Q: What does DFT-r2SCAN give for Ag5CuSc6 [Immm, no. 71]?
A: The ε2^inter(3 eV) is 8.0 and the ε2^inter(5 eV) is 6.2.

Q: What does DFT-r2SCAN give for PdMgLa [P-62m, no. 189]?
A: The ε2^inter(3 eV) is 8.5 and the ε2^inter(5 eV) is 5.5.

Q: What does DFT-r2SCAN give for Sn2Sr3Ge2 [Immm, no. 71]?
A: The ε2^inter(0.5 eV) is 23, the ε2^inter(0.75 eV) is 26, the ε2^inter(1 eV) is 17, the ε2^inter(1.25 eV) is 8.9, the ε2^inter(1.5 eV) is 8.0 and the ε2^inter(2 eV) is 8.2.

Task: estimate the DFT-r2SCAN result for SnGa3In2 [C2/c, no. 15].
Answer: ε2^inter(3 eV) 6.6 and ε2^inter(5 eV) 1.3

Q: What does DFT-r2SCAN give for WNiPd [Cmcm]?
A: The ε2^inter(3 eV) is 27 and the ε2^inter(5 eV) is 11.

Task: estimate the DFT-r2SCAN result for Ir2CaGeSi [I4mm, no. 107].
Answer: ε2^inter(0.5 eV) 11, ε2^inter(0.75 eV) 13, ε2^inter(1 eV) 19, ε2^inter(1.25 eV) 18, ε2^inter(1.5 eV) 14 and ε2^inter(2 eV) 14

Task: estimate the DFT-r2SCAN result for Al2Mg [P6_3/mmc, no. 194].
Answer: ε2^inter(3 eV) 8.0 and ε2^inter(5 eV) 1.7

Task: estimate the DFT-r2SCAN result for Y2InC [R-3m].
Answer: ε2^inter(0.5 eV) 35, ε2^inter(0.75 eV) 27, ε2^inter(1 eV) 16, ε2^inter(1.25 eV) 16, ε2^inter(1.5 eV) 15 and ε2^inter(2 eV) 8.9

Q: What does DFT-r2SCAN give for ZrCoRhIn [F-43m]?
A: The ε2^inter(0.5 eV) is 41, the ε2^inter(0.75 eV) is 19, the ε2^inter(1 eV) is 18, the ε2^inter(1.25 eV) is 19, the ε2^inter(1.5 eV) is 17 and the ε2^inter(2 eV) is 17.

Q: What does DFT-r2SCAN give for NiFe4Mo [F-43m, no. 216]?
A: The ε2^inter(3 eV) is 23 and the ε2^inter(5 eV) is 8.7.

Task: estimate the DFT-r2SCAN result for Sr2Al3Ge [R-3m].
Answer: ε2^inter(0.5 eV) 45, ε2^inter(0.75 eV) 40, ε2^inter(1 eV) 48, ε2^inter(1.25 eV) 40, ε2^inter(1.5 eV) 39 and ε2^inter(2 eV) 18

Q: What does DFT-r2SCAN give for CmSiO4 [I41/amd]?
A: The ε2^inter(0.5 eV) is 15, the ε2^inter(0.75 eV) is 10, the ε2^inter(1 eV) is 7.8, the ε2^inter(1.25 eV) is 3.2, the ε2^inter(1.5 eV) is 3.2 and the ε2^inter(2 eV) is 1.9.

Q: What does DFT-r2SCAN give for MnPd7Sb2 [I4/mmm]?
A: The ε2^inter(0.5 eV) is 57, the ε2^inter(0.75 eV) is 36, the ε2^inter(1 eV) is 24, the ε2^inter(1.25 eV) is 21, the ε2^inter(1.5 eV) is 25 and the ε2^inter(2 eV) is 22.

Task: estimate the DFT-r2SCAN result for Os3U [Pm-3m, no. 221].
Answer: ε2^inter(3 eV) 46 and ε2^inter(5 eV) 12

Task: estimate the DFT-r2SCAN result for Au3Sb2 [R-3m, no. 166].
Answer: ε2^inter(3 eV) 6.7 and ε2^inter(5 eV) 3.8

Task: estimate the DFT-r2SCAN result for Zn4Pd2Y [P4_2/mnm, no. 136].
Answer: ε2^inter(0.5 eV) 88, ε2^inter(0.75 eV) 47, ε2^inter(1 eV) 34, ε2^inter(1.25 eV) 25, ε2^inter(1.5 eV) 21 and ε2^inter(2 eV) 15

Q: What does r2SCAN+rVV10 give for RhCo3Te8 [C2/m, no. 12]?
A: The ε2^inter(3 eV) is 10 and the ε2^inter(5 eV) is 6.7.

Q: What does DFT-r2SCAN give for CuNiNb2 [P4/mmm, no. 123]?
A: The ε2^inter(3 eV) is 19 and the ε2^inter(5 eV) is 11.

Task: estimate the DFT-r2SCAN result for AlZr5Sb2 [I4/mcm, no. 140].
Answer: ε2^inter(0.5 eV) 72, ε2^inter(0.75 eV) 49, ε2^inter(1 eV) 32, ε2^inter(1.25 eV) 26, ε2^inter(1.5 eV) 22 and ε2^inter(2 eV) 15

Task: estimate the DFT-r2SCAN result for Nb4IrS8 [P6_3/mmc, no. 194].
Answer: ε2^inter(3 eV) 11 and ε2^inter(5 eV) 11

Task: estimate the DFT-r2SCAN result for Bi3Rh2 [P6_3/mmc, no. 194].
Answer: ε2^inter(3 eV) 14 and ε2^inter(5 eV) 7.9

Task: estimate the DFT-r2SCAN result for Al4CoLa [Cmcm, no. 63].
Answer: ε2^inter(0.5 eV) 50, ε2^inter(0.75 eV) 48, ε2^inter(1 eV) 40, ε2^inter(1.25 eV) 29, ε2^inter(1.5 eV) 24 and ε2^inter(2 eV) 22

Task: estimate the DFT-r2SCAN result for TiAl2Si [I4/mmm].
Answer: ε2^inter(0.5 eV) 12, ε2^inter(0.75 eV) 21, ε2^inter(1 eV) 37, ε2^inter(1.25 eV) 43, ε2^inter(1.5 eV) 29 and ε2^inter(2 eV) 34

Q: What does DFT-r2SCAN give for Co5U [R-3m, no. 166]?
A: The ε2^inter(0.5 eV) is 99, the ε2^inter(0.75 eV) is 66, the ε2^inter(1 eV) is 50, the ε2^inter(1.25 eV) is 43, the ε2^inter(1.5 eV) is 39 and the ε2^inter(2 eV) is 28.

Q: What does DFT-r2SCAN give for InCuPtZr [F-43m, no. 216]?
A: The ε2^inter(0.5 eV) is 0.09, the ε2^inter(0.75 eV) is 1.7, the ε2^inter(1 eV) is 19, the ε2^inter(1.25 eV) is 41, the ε2^inter(1.5 eV) is 32 and the ε2^inter(2 eV) is 15.

Q: What does DFT-r2SCAN give for In5Ir [Pmma, no. 51]?
A: The ε2^inter(0.5 eV) is 58, the ε2^inter(0.75 eV) is 48, the ε2^inter(1 eV) is 39, the ε2^inter(1.25 eV) is 40, the ε2^inter(1.5 eV) is 42 and the ε2^inter(2 eV) is 33.

Q: What does DFT-r2SCAN give for InAgPt2 [P4/mmm, no. 123]?
A: The ε2^inter(3 eV) is 12 and the ε2^inter(5 eV) is 5.9.

Task: estimate the DFT-r2SCAN result for Cu2Ir3Mg3B [P-62m, no. 189].
Answer: ε2^inter(0.5 eV) 77, ε2^inter(0.75 eV) 47, ε2^inter(1 eV) 32, ε2^inter(1.25 eV) 21, ε2^inter(1.5 eV) 17 and ε2^inter(2 eV) 15

Q: What does DFT-r2SCAN give for Hf2Sb [I4/mmm, no. 139]?
A: The ε2^inter(3 eV) is 22 and the ε2^inter(5 eV) is 10.

Q: What does DFT-r2SCAN give for ZrNb2 [P63/mmc]?
A: The ε2^inter(3 eV) is 19 and the ε2^inter(5 eV) is 12.

Task: estimate the DFT-r2SCAN result for InIr2Mg4Si [P-6m2, no. 187].
Answer: ε2^inter(3 eV) 7.4 and ε2^inter(5 eV) 8.9

Q: What does DFT-r2SCAN give for HfZr2Ni9 [P4/mmm]?
A: The ε2^inter(3 eV) is 27 and the ε2^inter(5 eV) is 7.6.